First-principles data

Crystal  Space group  Theory  Unit cell volume (2 atoms) [Å³]
NiMo  P4/mmm  PET-OMat-S (machine-learned potential)  26.24